Formula  Space group  Theory  Remark  Result
HISeZr  R3m  rev-vdW-DF2  -  volume of the unit cell (hexagonal axes, Z = 3) 247.2 Å³
GaHf2N  P63/mmc  DFT-r2SCAN  -  conventional cell volume (Z = 2) 123.0 Å³
B2MgO6Zr  R-3  DFT-PBE  -  cell volume V (hexagonal axes) 305.4 Å³; number of atoms in the cell 30
AlGa4N6Y  P3m1  MACE-MPA-0 (machine-learned potential)  -  unit cell volume (Z = 1) 150.8 Å³
Ag3In  I4/mmm  PET-OMat-S (machine-learned potential)  -  volume of the unit cell (8 atoms) 152.4 Å³
IrTe2  Pnnm  r²SCAN+rVV10  -  conventional cell volume 144.6 Å³; number of atoms in the cell 6; volume per atom 24.10 Å³
NaH3Se2O6 (sodium trihydrogen selenite)  P21/c  revPBE  it relaxed far from the starting structure  conventional cell volume (Z = 2) 364.6 Å³; volume per atom 15.19 Å³
Cu6LaSi2  P4/mmm  DFT-r2SCAN  -  unit-cell volume 131.5 Å³; number of formula units Z 1
AlMo2Nb  P4/mmm  PET-MAD-S 1.6 (machine-learned potential)  -  cell volume V 63.26 Å³; number of formula units Z 1
La2AlO2  I4/mmm  DFT (LDA)  -  volume of the unit cell 216.4 Å³; number of atoms in the cell 10
BaBr3Cu  Ama2  r²SCAN+rVV10  -  conventional cell volume (Z = 4) 570.0 Å³
CaCu2SiS4  I-42m  DFT-r2SCAN  -  unit cell volume (16 atoms) 313.3 Å³; volume per atom 19.58 Å³
LaOScTe2  P4/nmm  DFT-PBEsol  -  cell volume V 251.8 Å³; number of formula units Z 2
Rb5CuSb2  R-3m  DFT-HSE06  -  volume of the conventional unit cell (hexagonal axes) 976.5 Å³; number of formula units Z 3
chalcopyrite CuGaS2  I-42d  vdW-DF3-opt2  -  cell volume V 300.8 Å³; number of formula units Z 4
AgGaMgSe3  C2221  r²SCAN+rVV10  -  unit cell volume 598.8 Å³; number of formula units Z 4; volume per atom 24.95 Å³
In4SbP3  P-43m  DFT-PBEsol  -  volume of the unit cell 220.5 Å³; number of atoms in the cell 8
CoFe6  I4/mmm  PET-OMat-S (machine-learned potential)  -  unit cell volume (14 atoms) 160.6 Å³
Na3Pu2S6Sc  C2/m  DFT-r2SCAN  -  volume of the conventional unit cell (Z = 2) 543.4 Å³
BrCuI2  P21/m  r²SCAN+D3(BJ)-ATM  -  unit cell volume 253.6 Å³; number of atoms in the cell 8
sigma-AlTa2  -  DFT-PBEsol  -  cell volume V (30 atoms) 501.4 Å³
GeS5V2  P-4m2  r²SCAN+rVV10  -  volume of the unit cell 1183 Å³; number of atoms in the cell 64
SnGeF2I2  R-3m  DFT (LDA)  -  conventional cell volume (hexagonal axes, 18 atoms) 423.8 Å³
CoRu3Sc2  R-3m  DFT-PBEsol  -  cell volume (hexagonal axes) 272.2 Å³; number of atoms in the cell 18
RbHS  P21/m  PBEsol+D3  -  cell volume 149.6 Å³; number of formula units Z 2
EuNa2O2  P-3m1  DFT-r2SCAN  -  unit cell volume (Z = 1) 74.40 Å³
Cu8ZnGe2  Immm  DFT-r2SCAN  -  unit cell volume (Z = 2) 281.8 Å³
Br4NbORb  C2  r²SCAN+rVV10  -  cell volume V 393.0 Å³; number of formula units Z 2
Bi3Lu4Te  Pm-3m  r²SCAN+rVV10  -  volume of the unit cell (8 atoms) 231.7 Å³
F6LiTc  Fm-3m  MS1  -  cell volume 461.3 Å³; number of atoms in the cell 32
WMo  Pmm2  DFT-PBEsol  -  unit cell volume 124.1 Å³; number of formula units Z 4
Pt2RuZn  I-4m2  PET-OMat-S (machine-learned potential)  -  cell volume 117.6 Å³; number of atoms in the cell 8